Formula	Space group	Functional	Result
barytocalcite Ba0.5Ca0.5CO3	-	r2SCAN	conventional cell volume (20 atoms) 266.8 Å³
Zn5SeTe4	Cm, #8	PBEsol	unit cell volume 535.3 Å³; number of formula units Z 2; volume per atom 26.77 Å³
PtBr2	C2/m, #12	rev-vdW-DF2	cell volume (6 atoms) 163.0 Å³
Cs3TlTh2Te6	C2/m, #12	r2SCAN+rVV10	volume of the unit cell (24 atoms) 1030 Å³; volume per atom 42.92 Å³
La2MgPb	Fm-3m, #225	PBEsol	cell volume (16 atoms) 480.8 Å³
Al5N3O3	Pmm2, #25	r2SCAN	cell volume 124.1 Å³; number of formula units Z 1
InTlSe2	R3m	AM05	unit-cell volume (hexagonal axes) 323.7 Å³; number of formula units Z 3; volume per atom 26.98 Å³
Hf3V2C3N2	I4/mmm, #139	HSE06	volume of the conventional unit cell 216.8 Å³; number of formula units Z 2